Simulation summary

When Cs2Pb3Br8 [C2/m] is calculated with r2SCAN+rVV10 (remark: elastically unstable), the elastic constant (C46) is 0.0 GPa.

We ran r2SCAN meta-GGA on LaMg3Rh4 [P4/mmm] and found that its elastic constant (C11) is 174 GPa, its elastic constant (C12) is 73.7 GPa, its elastic constant (C13) is 85.6 GPa, its elastic constant (C33) is 171 GPa, its elastic constant (C44) is 43.4 GPa and its elastic constant (C66) is 47.2 GPa.

We ran r2SCAN meta-GGA on Be2SnGeP4 [I-4] and found that its elastic constant (C11) is 145 GPa, its elastic constant (C12) is 54.2 GPa, its elastic constant (C13) is 53.4 GPa, its elastic constant (C33) is 147 GPa, its elastic constant (C44) is 74.4 GPa and its elastic constant (C66) is 75.7 GPa.

When NbSeS [R3m] is calculated with r2SCAN+rVV10, the elastic constant (C11) is 173 GPa, the elastic constant (C12) is 54.2 GPa, the elastic constant (C13) is 8.8 GPa, the elastic constant (C33) is 48.0 GPa, the elastic constant (C44) is 12.9 GPa and the elastic constant (C14) is 3.0 GPa.

When LaMgZn [Pmma] is calculated with r2SCAN meta-GGA, the elastic constant (C44) is 12.3 GPa, the elastic constant (C55) is 14.9 GPa and the elastic constant (C66) is 23.2 GPa.

When CaRhF6 [P312] is calculated with r2SCAN meta-GGA, the elastic constant (C11) is 55.6 GPa, the elastic constant (C12) is 33.3 GPa, the elastic constant (C13) is 43.3 GPa, the elastic constant (C33) is 88.9 GPa, the elastic constant (C44) is 37.5 GPa and the elastic constant (C15) is 13.1 GPa.

When Mn7(HPO4)4(PO4)2 [P-1] is calculated with r2SCAN+U, the elastic constant (C11) is 178 GPa, the elastic constant (C12) is 69.0 GPa, the elastic constant (C13) is 56.8 GPa, the elastic constant (C22) is 167 GPa, the elastic constant (C23) is 75.7 GPa and the elastic constant (C33) is 134 GPa.

We ran r2SCAN meta-GGA on SrCuGe3 [I4mm] and found that its elastic constant (C11) is 105 GPa, its elastic constant (C12) is 65.3 GPa, its elastic constant (C13) is 44.8 GPa, its elastic constant (C33) is 126 GPa, its elastic constant (C44) is 49.0 GPa and its elastic constant (C66) is 32.0 GPa.